Computed values

B19 PtTi (Pmma) by PBE+D3 → volume of the unit cell (Z = 2) 60.36 Å³
Cr4Mo3 (C2/m) by DFT-PBEsol → volume of the unit cell 182.8 Å³, number of atoms in the cell 14